Calculated properties

formula, space group, system, observed, functional, remark, result
K₆Si₂O₇, "P2₁/c, no. 14", "potassium vacancy (V_{K}), Wyckoff site 4e at 0.47, 0.15, 0.09, growth conditions giving the lowest defect formation energy", -, r2SCAN with HSE06 band edges, further charges may be stable, formation energy (EF = Eg/2) -0.12 eV
C₂₄H₃₄N₄O₆, "P1̄, no. 2", -, -, r2SCAN+rVV10 shifted to the HSE06 gap, -, principal refractive index at 589 nm (55° from a) 1.53; principal refractive index at 589 nm (41° from a) 1.78; refractive index n at 35° from [010] (λ = 589 nm) 1.89
C₁₂H₂₄MnN₆O₂S₄, "P2₁/c, no. 14", under 4 GPa pressure, -, HSE06+D3(BJ), -, largest atomic spin magnetic moment 4.518 Bohr magnetons
CaTa₂O₆, "P4₂/mnm, no. 136", -, -, r2SCAN meta-GGA, -, one-dimensional rms displacement of Ca atoms at 298 K 0.085 Å; one-dimensional rms displacement of Ta atoms at 298 K 0.071 Å; one-dimensional rms displacement of O atoms at 298 K 0.083 Å
CrGaSe₃, "P2₁/m, no. 11", "2D sheet, 2 monolayers", -, BEEF-vdW, -, net magnetic moment μ 0.60 μB/atom
Sc₂Mg₂PdPt₂Zn, "P4̄m2, no. 115", -, -, r2SCAN meta-GGA, -, stiffness coefficient c11 183 GPa; stiffness coefficient c12 60.8 GPa; stiffness coefficient c13 102 GPa; stiffness coefficient c33 142 GPa; stiffness coefficient c44 62.2 GPa; stiffness coefficient c66 21.2 GPa
Pb₅Al₃F₁₉ phase V, -, -, -, r2SCAN meta-GGA, -, energy above the convex hull 2 meV/atom; cohesive energy of the solid 4.70 eV atom⁻¹; D_calc 6.62 g/cc; ΔHf (incl. SOC) -3.091 eV atom⁻¹
K₂Tl₂CdF₆, "C2/m, no. 12", -, -, HSE06 hybrid DFT, -, calculated min. direct gap 4.71 eV; calculated band gap with SOC 4.52 eV; calculated smallest direct gap including spin–orbit coupling (SOC) 4.59 eV
NaClO₃, "P2₁3, no. 198", -, -, DFT (PBEsol), -, calculated E_gap 5.60 eV
Ba₂Ta₂O₇, "C2/m, no. 12", electron transport, -, r2SCAN with spin–orbit coupling, -, maximum power factor per unit relaxation time (PF/τ) at 300 K 3.1 ×10¹⁰ W/(m K² s); maximum power factor per unit relaxation time (PF/τ) at 600 K 8.3 ×10¹⁰ W/(m K² s); maximum power factor per unit relaxation time (PF/τ) at 900 K 14 ×10¹⁰ W/(m K² s)
Zr₃SiS, "Cmcm, no. 63", -, -, r2SCAN meta-GGA, -, lowest Γ-point phonon frequency excluding acoustic modes (imaginary reported as negative) 104.4 cm^-1
LiAgSn₂Br₆, "R3, no. 146", -, -, r2SCAN+rVV10 shifted to the HSE06 gap, -, refractive index extrapolated to infinite wavelength 2.19; ε_inf 4.78; index of refraction n for 589 nm light 2.31; long-wavelength refractive-index anisotropy 0.036; birefringence at a wavelength of 589 nm 0.049; Abbe coefficient 12
MgWSiN₄, "R3, no. 146", -, -, r2SCAN meta-GGA, -, K0 147 GPa
K₂LiMnO₄, "C2/m, no. 12", for T = 300 K, -, r2SCAN+U, -, median phonon MFP for thermal transport 6.1 nm; median heat-carrier speed 2.4 km s⁻¹; κ-weighted median phonon relaxation time 2.2 ps
LiNi₃Cl₈, "C2/m, no. 12", -, -, r2SCAN+U+rVV10, -, net magnetic moment μ 0.42 μB/atom
SrLaSbS, "R3m, no. 160", -, -, SevenNet-0 (machine-learned potential), -, lowest Γ-point phonon frequency excluding acoustic modes (imaginary reported as negative) 71.34 cm^-1
Mg₂Rh₅GaB₂, "P4/mbm, no. 127", -, -, r2SCAN meta-GGA, -, R at λ = 450 nm 46 %; R at λ = 550 nm 47 %; R at λ = 633 nm 48 %; R at λ = 650 nm 48 %
hcp Cd, -, -, -, HSE06 hybrid DFT, doubtful, electronic DOS in a window of about ±0.2 eV centered on the Fermi energy 0.176 states/eV per atom; mean Fermi speed 15.76 10⁵ m/s
Ca₂RhAg₃, "R3̄m, no. 166", -, -, r2SCAN meta-GGA, -, Vzz at the Ca nucleus 0.90 ×10²¹ V/m²; ηQ(Ca) 0.00; magnitude of the Ca quadrupole coupling constant 0.888 MHz; highest-frequency Ca NQR line 0.190 MHz; Vzz at the Rh nucleus -8.33 ×10²¹ V/m²; ηQ(Rh) 0.00
CuPd₂F₆, "C2/c, no. 15", -, -, r2SCAN+rVV10, -, energy above the convex hull 163 meV/atom; cohesive energy of the solid 3.45 eV atom⁻¹; D_calc 5.37 g/cc
ReRuIr₄, "P2/m, no. 10", -, -, DFT-LDA, -, electronic DOS in a window of about ±0.2 eV centered on the Fermi energy 0.773 states/eV per atom
Hf₄Ir₃Au, "Pm, no. 6", -, -, BEEF-vdW, -, electronic DOS in a window of about ±0.2 eV centered on the Fermi energy 0.650 states/eV per atom
Ti₂Nb₆Rh, "C2/m, no. 12", -, -, r2SCAN meta-GGA, -, Vzz at the Ti nucleus 1.58 ×10²¹ V/m²; ηQ(Ti) 0.45; magnitude of the Ti quadrupole coupling constant 9.42 MHz; highest-frequency Ti NQR line 1.98 MHz; Vzz at the Rh nucleus 4.82 ×10²¹ V/m²; ηQ(Rh) 0.88
Ti₆Co₂Ir, "Immm, no. 71", -, -, r2SCAN meta-GGA, -, DOS at EF with SOC 0.93 per eV per atom; cohesion energy calculated with SO coupling 5.22 eV atom⁻¹
Na₃LiBe₄Sb₄, "I4mm, no. 107", -, -, HSE06 hybrid DFT, -, mean atomic volume 20.9 A^3/atom
Tl2HgSiSe4, I-42m, -, "density 7.39 g/cm³ (tetragonal, X-ray density)", r2SCAN+rVV10, -, energy above the convex hull 0.0 meV/atom; cohesive energy of the solid 3.11 eV atom⁻¹; D_calc 7.39 g/cc; ΔHf (incl. SOC) -0.440 eV atom⁻¹
Ca₂Ag₃AlSn₄, "P4̄m2, no. 115", -, -, r2SCAN meta-GGA, -, mean atoms-in-molecules (AIM) basin volume for Ca 15.9 Å3; mean atoms-in-molecules (AIM) basin volume for Ag 24.8 Å3; mean atoms-in-molecules (AIM) basin volume for Al 14.0 Å3; mean atoms-in-molecules (AIM) basin volume for Sn 30.3 Å3
SrMg₂Sn₂, "I4/mmm, no. 139", "+2.4% strain along [110], no Poisson relaxation", -, r2SCAN meta-GGA, -, mean nearest-neighbour distance 3.061 Å; distance from strontium to the closest atom in its first coordination shell 3.670 Å; first-shell Sr bond distance (max.) 3.925 Å
LiI, P63mc, -, -, G₀W₀@r2SCAN (with r2SCAN's spin-orbit coupling added), -, "calculated min. direct gap (G0W0, incl. SOC) 6.45 eV; smallest vertical gap minus band gap by single-shot GW including spin-orbit effects 0.00 eV"
Rb2SiAs2, Ibam, "(110) surface, ending in Rb over As, from the bulk band edges", -, r2SCAN+rVV10, "The ionisation energy lies outside the usual range, so it may be wrong", surface electron affinity 0.37 eV
Pd (111) on a zinc blende-structured BN (110) substrate, -, -, -, r2SCAN+rVV10 with HSE06 band edges, -, n-type SBH 3.16 eV
Hf₂Rh₅Sb, "Pbam, no. 55", -, -, r2SCAN meta-GGA, -, worst-axis ρ0λ 285 ×10⁻¹⁶ Ω m²